Calculated properties

r2SCAN+U+rVV10 run on WBrCl3 in P-1 finished: phonon entropy Sph(50 K) = 29.0 J/(mol K), phonon entropy Sph(100 K) = 71.0 J/(mol K), phonon entropy Sph(200 K) = 136.5 J/(mol K), phonon entropy Sph(298 K) = 181.5 J/(mol K), phonon entropy Sph(600 K) = 265.5 J/(mol K), phonon entropy Sph(1000 K) = 328.5 J/(mol K)
r2SCAN run on LaPd3Ga9 in C2/m finished: convex hull distance ΔE_hull = 112 meV/atom, cohesive energy Ec = 3.67 eV/atom, Fermi-level density of states = 0.33 per eV per atom, γ_band = 10.3 mJ/(mol K²), calculated density = 8.12 g/cm^3
r2SCAN run on Ce2PH4 in R-3m finished: convex hull distance ΔE_hull = 32 meV/atom, cohesive energy Ec = 3.81 eV/atom, Fermi-level density of states = 0.66 per eV per atom, γ_band = 10.85 mJ/(mol K²), calculated density = 5.60 g/cm^3
r2SCAN run on Co3Ni3S8 in R-3m finished: convex hull distance ΔE_hull = 41 meV/atom, cohesive energy Ec = 4.19 eV/atom, Fermi-level density of states = 0.38 per eV per atom, γ_band = 12.3 mJ/(mol K²), calculated density = 4.76 g/cm^3
r2SCAN, harmonic run on V3B4 in Immm finished: phonon entropy at 298 K calculated with r2SCAN = 75.6 J/(mol K), r2SCAN maximum zone-center phonon frequency without the nonanalytic correction = 911 cm⁻¹, r2SCAN most negative phonon frequency (0 if no imaginary modes) = 0 cm⁻¹, softest optical mode frequency at the Γ point (r2SCAN, negative for an unstable mode) = 250 cm⁻¹, mean phonon wavenumber at the r²SCAN level = 507 cm⁻¹, zero-point energy (ZPE) calculated with r2SCAN = 94.3 meV/atom
r2SCAN+rVV10 run on GaGeAsSe in P3m1 finished: phonon entropy Sph(50 K) = 19.6 J/(mol K), phonon entropy Sph(100 K) = 51.2 J/(mol K), phonon entropy Sph(200 K) = 103.2 J/(mol K), phonon entropy Sph(298 K) = 139.2 J/(mol K), phonon entropy Sph(600 K) = 206.4 J/(mol K), phonon entropy Sph(1000 K) = 256.8 J/(mol K)
r2SCAN+rVV10, harmonic, at constant volume run on Ti7KC26S14 in P3 finished: constant-volume heat capacity at 298 K (r2SCAN, harmonic approximation) = 706 J/(mol K)
PBEsol+DMFT run on vanadium disulfide (VS2) in P-3m1 finished: electronic specific heat coefficient = 7.248 mJ/(mol K²)
PBEsol+DMFT run on Cu5RhPt4 in C2/m finished: electronic specific heat coefficient = 28.25 mJ/(mol K²)
r2SCAN run on WSc6O12 in R-3 finished: phonon entropy Sph(50 K) = 13 J/(mol K), phonon entropy Sph(100 K) = 63 J/(mol K), phonon entropy Sph(200 K) = 200 J/(mol K), phonon entropy Sph(298 K) = 325 J/(mol K), phonon entropy Sph(600 K) = 606 J/(mol K), phonon entropy Sph(1000 K) = 836 J/(mol K) [observed: standard entropy 351 J/(mol K)]
PET-MAD, harmonic, on a structure that the potential relaxed and DFT didn't run on BaW2O7 in P21/c finished: ω_upper/ω_lower of the lowest phonon gap (MLIP, 1 if none) = 1.21, MLIP zero-point energy E_ZPE = 68.1 meV/atom, harmonic lattice entropy at 298 K from ML force field phonons = 219 J/(mol K)
r2SCAN run on TmFe4Al8 in I4/mmm finished: convex hull distance ΔE_hull = 0.0 meV/atom, Fermi-level density of states = 0.46 per eV per atom, γ_band = 14.0 mJ/(mol K²), calculated density = 5.38 g/cm^3, net magnetic moment excluding 4f moments = 6.93 μB per formula unit
r2SCAN run on Ir9CoCr2 in P4/mmm finished: convex hull distance ΔE_hull = 27 meV/atom, cohesive energy Ec = 6.46 eV/atom, Fermi-level density of states = 0.87 per eV per atom, γ_band = 24.7 mJ/(mol K²), calculated density = 19.1 g/cm^3, E_form (SOC) = -0.152 eV/atom
PBEsol+DMFT run on Fe2Hf in Fd-3m, on the lattice of HfMo2 finished: electronic specific heat coefficient = 66.63 mJ/(mol K²)
PBEsol+DMFT run on Ga2CoIr2FeHf2 in P-4m2 finished: electronic specific heat coefficient = 22.056 mJ/(mol K²)
r2SCAN, harmonic run on Hg2PbO4 in Pbam finished: upper edge divided by lower edge of the lowest-frequency gap in the r2SCAN phonon spectrum (set to 1 without a gap) = 1, zero-point energy (ZPE) calculated with r2SCAN = 44.1 meV/atom, phonon entropy at 298 K calculated with r2SCAN = 218.4 J/(mol K)